At the r2SCAN+rVV10 with HSE06 band edges level, the 2D heterostructure MgCl2/WSe2 shows a CBM of MgCl2 relative to WSe2 of 1.74 eV.
At the r2SCAN+rVV10 with HSE06 band edges level, BN on GeSe shows a CBM of BN relative to GeSe of 2.07 eV.
According to r2SCAN+rVV10 with HSE06 band edges, the 2D heterostructure SiH/HfNBr has a CBM of SiH relative to HfNBr of 1.38 eV.
According to r2SCAN+rVV10 with HSE06 band edges, PtTeSe on ZrSSe has a CBM of PtTeSe relative to ZrSSe of 0.374 eV.
According to r2SCAN+rVV10 with HSE06 band edges, GeSe on ZrNI has a CBM of GeSe relative to ZrNI of 1.065 eV.
At the r2SCAN+rVV10 with HSE06 band edges level, the 2D heterostructure SnSe/PtSSe shows a CBM of SnSe relative to PtSSe of 0.510 eV.
According to r2SCAN+rVV10 with HSE06 band edges, the 2D heterostructure PtTeSe/antimonene has a CBM of PtTeSe relative to antimonene of -0.780 eV.
At the r2SCAN+rVV10 with HSE06 band edges level, the 2D heterostructure MoSeS/W0.25Mo0.75S2 shows a CBM of MoSeS relative to W0.25Mo0.75S2 of -0.257 eV.
At the r2SCAN+rVV10 with HSE06 band edges level, GaS on WSi2N4 shows a CBM of GaS relative to WSi2N4 of -0.559 eV.
According to r2SCAN+rVV10 with HSE06 band edges, the 2D heterostructure WTeSe/PtSSe has a CBM of WTeSe relative to PtSSe of -0.008 eV.
According to r2SCAN+rVV10 with HSE06 band edges, the 2D heterostructure PtS2/MoO3 (remark: unreliable, as it has next to no gap) has a CBM of PtS2 relative to MoO3 of 2.162 eV.
At the r2SCAN+rVV10 with HSE06 band edges level, the 2D heterostructure GaS/W0.5Mo0.5Te2 shows a CBM of GaS relative to W0.5Mo0.5Te2 of 0.0891 eV.